## Hf2TiCN2 [P-3m1]
LDA results
formation energy per atom: -1.80 eV per atom

## SrCN2 [I4/mcm, No. 140]
HSEsol results
formation energy per atom: -0.87 eV per atom
measured: SrCN2 (phase not stated): formation enthalpy = -72.5 kcal/mol (298 K)

## cristobalite-type BPO4 [I-4]
PBE results
formation energy per atom: -2.32 eV per atom

## Y2H5 [P4/mmm, No. 123]
r2SCAN results
formation energy per atom: -0.73 eV per atom

## Pb3CdS4 [R-3m]
PBE results
remark: doubtful: it includes the strain energy of another functional's geometry
formation energy per atom: -0.52 eV per atom

## LiRhAs [Pnma]
r2SCAN results
formation energy per atom: -0.71 eV per atom

## K2CaBeF6 [Fm-3m, No. 225]
r2SCAN results
formation energy per atom: -3.45 eV per atom

## RbBiFe2O5 [P2/c, No. 13]
r²SCAN+rVV10 results
formation energy per atom: -1.68 eV per atom

## Mg4Rh3Au [Im-3m, No. 229]
LDA results
formation energy per atom: -0.52 eV per atom

## Er3NiPd2Sn3 [P-62m, No. 189]
PBE results
formation energy per atom: -0.86 eV per atom

## AgNbSeS [R-3m, No. 166]
r²SCAN+rVV10 results
formation energy per atom: -0.78 eV per atom

## CaNiN [P42/mmc]
r²SCAN+rVV10 results
formation energy per atom: -0.79 eV per atom

## La2Hf5O13 [P1, No. 1]
r2SCAN results
formation energy per atom: -3.76 eV per atom

## Ba3Mn2O5(OH)2 [C2]
r²SCAN+rVV10 results
formation energy per atom: -2.39 eV per atom

## Cs2SiTe3 [C2/m, No. 12], no spin
PBE results
formation energy per atom: -0.71 eV per atom

## ZnFeGe2O6 [C2/c, No. 15]
r²SCAN+U results
formation energy per atom: -1.79 eV per atom

## K2O6BrCl [R3m, No. 160]
LDA results
formation energy per atom: -0.89 eV per atom

## HfZrSn [I4/mmm, No. 139]
r2SCAN results
formation energy per atom: -0.45 eV per atom

## RbKZrO3 [Cc, No. 9]
r²SCAN+rVV10 results
formation energy per atom: -2.71 eV per atom

## Zr4TcB2As [P4/mbm, No. 127]
r2SCAN results
formation energy per atom: -0.79 eV per atom

## N2S3O5 [Cm, No. 8]
rev-vdW-DF2 results
formation energy per atom: -0.51 eV per atom

## NaTh2Te6 [Immm, No. 71]
r²SCAN+rVV10 results
formation energy per atom: -1.22 eV per atom

## TaTeSe [Cm, No. 8]
rev-vdW-DF2 results
formation energy per atom: -0.56 eV per atom

## KSr2Ta3O10 [P4/mmm, No. 123]
HSE06 results
formation energy per atom: -3.00 eV per atom

## CaAg3PS [F-43m, No. 216]
r²SCAN+rVV10 results
formation energy per atom: -0.56 eV per atom

## GdCu3 [Cmcm, No. 63]
PBE results
formation energy per atom: -0.20 eV per atom

## β-LiAl [Fd-3m]
SevenNet-0 (machine-learned potential) results
formation energy per atom: -0.18 eV per atom
measured: formation enthalpy = -48.1 kJ/mol (298 K)

## Ag2CuSn [Pmn2_1, No. 31]
PBEsol results
formation energy per atom: 0.00 eV per atom

## Nb3CN [R3m, No. 160]
PET-OMat-S (machine-learned potential) results
formation energy per atom: -0.70 eV per atom

## NaBaHg2Sn2 [P-6m2]
PBE results
formation energy per atom: -0.42 eV per atom

## NaMo3S3 [P6_3/m, No. 176]
r²SCAN+rVV10 results
formation energy per atom: -0.85 eV per atom

## MgZn5O6 [Cm, No. 8]
RPBE+D3 results
remark: doubtful: it includes the strain energy of another functional's geometry
formation energy per atom: -1.58 eV per atom